Li₃Y₂AcS₆ [No. 12] by r2SCAN => first-neighbor distance r(Li–S) 2.56 Å, first-neighbor distance r(Y–S) 2.75 Å, first-neighbor distance r(Ac–S) 2.95 Å
Sb3TeI4Cl3 [P3m1] by r2SCAN+rVV10 => first-neighbor distance r(Sb–Cl) 2.70 Å, first-neighbor distance r(Sb–Te) 2.96 Å, first-neighbor distance r(Sb–I) 3.02 Å
sodium aluminum tetrafluoride [No. 63] by r2SCAN => first-neighbor distance r(Al–F) 1.78 Å, first-neighbor distance r(Na–F) 2.31 Å
K₅SnSb₃ [No. 14] by r2SCAN+rVV10 => first-neighbor distance r(Sn–Sb) 2.83 Å, first-neighbor distance r(K–Sb) 3.46 Å
Nb₆WMo₅ [No. 71] by r2SCAN => first-neighbor distance r(Nb–Mo) 2.78 Å, first-neighbor distance r(Nb–W) 2.79 Å
La₄Rh₄Ge₃ [No. 15] by r2SCAN => first-neighbor distance r(Rh–Ge) 2.50 Å, first-neighbor distance r(La–Rh) 2.84 Å
Ba₈Pt₃Ag₂ [No. 12] by r2SCAN => first-neighbor distance r(Ba–Pt) 3.12 Å, first-neighbor distance r(Ba–Ag) 3.38 Å
Fe₃Ir₄ [No. 139] by r2SCAN => nearest-neighbour spacing d(Fe–Fe) 2.48 Å, first-neighbor distance r(Fe–Ir) 2.57 Å
C₁₄H₉NOS [No. 4] by r2SCAN+rVV10 => first-neighbor distance r(C–H) 1.08 Å, first-neighbor distance r(C–N) 1.16 Å, first-neighbor distance r(C–O) 1.21 Å, nearest-neighbour spacing d(C–C) 1.38 Å, first-neighbor distance r(C–S) 1.77 Å
lanthanum orthotantalate [No. 14] by r2SCAN => first-neighbor distance r(Ta–O) 1.94 Å, first-neighbor distance r(La–O) 2.32 Å
MnBO₃ [No. 148] by r2SCAN+U => first-neighbor distance r(B–O) 1.38 Å, first-neighbor distance r(Mn–O) 1.93 Å
Rb₂Al₂As₂O₇ [No. 164] by r2SCAN => first-neighbor distance r(Al–O) 1.69 Å, first-neighbor distance r(As–O) 1.78 Å, first-neighbor distance r(Rb–O) 2.96 Å